First-principles data

InBNP (P-6m2); LDA; unit cell volume 66.85 Å³; number of formula units Z 1
ScNaF4 (R-3m); PBE; volume of the conventional unit cell (hexagonal axes, 18 atoms) 228.0 Å³; volume per atom 12.67 Å³
L12 FeNi3 (Pm-3m); r2SCAN; volume of the conventional unit cell 43.32 Å³; number of atoms in the cell 4
cubic Li2O (lithia) (Fm-3m); r2SCAN; volume of the conventional unit cell (12 atoms) 95.04 Å³
hexagonal CoAuO2 (P63/mmc); r²SCANh; unit cell volume 86.96 Å³; number of atoms in the cell 8
monoclinic RuCuAl4 (C2/m); HSE12s; unit cell volume 166.6 Å³; number of formula units Z 2
bromide of Millon's base (Hg2NBr); r²SCAN+rVV10; unit cell volume 429.0 Å³; number of atoms in the cell 16
orthorhombic KLu2F7 (Cmmm); r2SCAN; unit cell volume (Z = 2) 293.0 Å³
Cs2YGaBr6 (Fm-3m); r²SCAN+rVV10; unit cell volume (40 atoms) 1498 Å³
Br3Cl (Amm2); rev-vdW-DF2; conventional cell volume 239.6 Å³; number of formula units Z 2
orthorhombic Nb2Se5 (Pmmn); r²SCAN+D3(BJ); unit cell volume 446.0 Å³; number of atoms in the cell 14; volume per atom 31.86 Å³
hexagonal Lu2MoTc3 (P63/mmc); r2SCAN; volume of the unit cell (12 atoms) 215.6 Å³
SmMo6S8 (R-3); r2SCAN; volume of the conventional unit cell (hexagonal axes, Z = 3) 828.0 Å³
tetragonal KBaHO (P4/nmm); r2SCAN; cell volume 172.2 Å³; number of formula units Z 2
orthorhombic W2MoS8O (Cmmm); PBEsol; unit cell volume (Z = 2) 626.8 Å³
Ir2NiAgAl4 (Cmmm); HISS; unit cell volume 215.8 Å³; number of atoms in the cell 16